We ran r2SCAN+SOC on LaInSiGe in P3m1, no. 156 and found that its volume per atom is 24.4 Å³ per atom.